Computed values

| crystal | space group | functional | result |
|---|---|---|---|
| Rb₆AsBi | P6̄m2 | PBEsol | volume of the unit cell (8 atoms) 368.7 Å³ |
| LiSmO2 | P21/c | r2SCAN | volume of the unit cell (Z = 4) 188.8 Å³; volume per atom 11.80 Å³ |